First-principles data

When Ag1 As1 Ge2 S6 [C2/c] is calculated with r²SCAN, the electric field gradient V_zz at As is -12.5 ×10²¹ V/m², the EFG asymmetry parameter η at the As site is 0.25, the magnitude of the As quadrupole coupling constant is 94.1 MHz and the max. NQR freq. (As) is 47.6 MHz.
We ran r2SCAN+rVV10 on As1 K1 Pb1 [P63mc] and found that its electric field gradient V_zz at K is -0.42 ×10²¹ V/m², its EFG asymmetry parameter η at the K site is 0.00, its magnitude of the K quadrupole coupling constant is 0.619 MHz, its max. NQR freq. (K) is 0.309 MHz, its electric field gradient V_zz at Pb is -25.3 ×10²¹ V/m² and its EFG asymmetry parameter η at the Pb site is 0.00.
We ran r2SCAN+rVV10 on Ge1 Mg3 P4 Rb2 [C222] and found that its electric field gradient V_zz at Rb is -2.07 ×10²¹ V/m², its EFG asymmetry parameter η at the Rb site is 0.93, its magnitude of the Rb quadrupole coupling constant is 6.69 MHz, its max. NQR freq. (Rb) is 3.80 MHz, its electric field gradient V_zz at Ge is 1.20 ×10²¹ V/m² and its EFG asymmetry parameter η at the Ge site is 0.01.
When Ir2 La6 S1 Se3 [C2/m] is calculated with r2SCAN+rVV10, the electric field gradient V_zz at S is -0.60 ×10²¹ V/m², the EFG asymmetry parameter η at the S site is 0.96, the magnitude of the S quadrupole coupling constant is 1.00 MHz and the max. NQR freq. (S) is 0.574 MHz.
We ran r²SCAN on Cu2 Fe1 Pd5 [Fmm2] and found that its electric field gradient V_zz at Fe is -0.63 ×10²¹ V/m², its EFG asymmetry parameter η at the Fe site is 0.80, its electric field gradient V_zz at Cu is -0.99 ×10²¹ V/m², its EFG asymmetry parameter η at the Cu site is 0.97, its magnitude of the Cu quadrupole coupling constant is 5.24 MHz and its max. NQR freq. (Cu) is 3.00 MHz.
When Ba8 Bi1 Si6 [Pbcn] is calculated with r²SCAN, the electric field gradient V_zz at Bi is 25.3 ×10²¹ V/m², the EFG asymmetry parameter η at the Bi site is 0.03, the magnitude of the Bi quadrupole coupling constant is 258 MHz and the max. NQR freq. (Bi) is 43.0 MHz.
When Ca2ScGaTe5 [Cmc21] is calculated with r2SCAN+rVV10, the electric field gradient V_zz at Sc is -0.56 ×10²¹ V/m², the EFG asymmetry parameter η at the Sc site is 0.67, the magnitude of the Sc quadrupole coupling constant is 2.96 MHz, the max. NQR freq. (Sc) is 0.603 MHz, the electric field gradient V_zz at Ga is -3.91 ×10²¹ V/m² and the EFG asymmetry parameter η at the Ga site is 0.78.
When Al2 Cu1 Ru1 [P4/mmm] is calculated with r²SCAN, the electric field gradient V_zz at Ru is -4.53 ×10²¹ V/m², the EFG asymmetry parameter η at the Ru site is 0.00, the magnitude of the Ru quadrupole coupling constant is 50.4 MHz, the max. NQR freq. (Ru) is 15.1 MHz, the electric field gradient V_zz at Cu is 3.62 ×10²¹ V/m² and the EFG asymmetry parameter η at the Cu site is 0.00.